* P4S5I2 (P1, no. 1): r2SCAN+D4 net moment 0.00 μB/formula unit
* Hf3ScN5 (P21/m, no. 11): r2SCAN net moment 0.00 μB/formula unit
* Ga2Dy4Ba9O18 (P-3c1, no. 165): HSE06 (remark: 4f moments left out) net moment 0.00 μB/formula unit
* PtFe4 (I4/m, no. 87): PBEsol net moment 10.95 μB/formula unit
* Li2AgSb (F-43m): r2SCAN+rVV10 net moment 0.00 μB/formula unit
* potassium carbide (Immm, no. 71): r2SCAN+rVV10 net moment 0.00 μB/formula unit
* PoSeS (R3m): r2SCAN+rVV10 net moment 0.00 μB/formula unit
* Co2UB (Cmcm, no. 63): r2SCAN net moment 0.8 μB/formula unit
* Ba2NpRuO6 (Fm-3m): r2SCAN+U net moment 1.0 μB/formula unit
* WTa5 (C2/m, no. 12): revTPSS net moment 0.00 μB/formula unit
* HfCd2F8 (I-42m, no. 121): r2SCAN+rVV10 net moment 0.00 μB/formula unit
* HfMo2TiO8 (Pmmm): MS2 (remark: another spin order may be lower) net moment 4.00 μB/formula unit